We ran r²SCAN+rVV10 on trigonal YHgTc₂O₈ (P3̄m1) and found that its Tc atomic magnetic moment μ(Tc) is 0.20 Bohr magnetons.